{"formula": "NbP₄O₁₂", "sg": "C2/c", "xc": "r2SCAN meta-GGA", "largest spin magnetic moment in an atom-centered sphere [μ_B]": 0.48, "average spin splitting within 1 eV below the valence band maximum [eV]": 0.003, "splitting between spin-up and spin-down bands averaged over the bottom 1 eV of empty states [eV]": 0.014}
{"formula": "SrAg₅F₈", "sg": "I4̄m2", "xc": "r2SCAN meta-GGA", "largest spin magnetic moment in an atom-centered sphere [μ_B]": 0.39}
{"formula": "Cr₃Ni₂Rh₆", "sg": "P1̄", "xc": "r2SCAN meta-GGA", "largest spin magnetic moment in an atom-centered sphere [μ_B]": 2.78}
{"formula": "TiCr₆Mn₂", "sg": "C2/m", "xc": "r2SCAN meta-GGA", "largest spin magnetic moment in an atom-centered sphere [μ_B]": 3.07}